DFT results

We ran HSE06 with spin–orbit coupling on Cd2CaP2 in P-3m1 and found that its thermopower of the undoped material at 900 K assuming DOS-proportional scattering is -852 uV/K.